HSE predicts that ordered Ga0.5Al0.5As0.5Sb0.5 (Pmc2_1, No. 26) has a longest distance from Sb to its first shell of neighbours of 2.651 Å.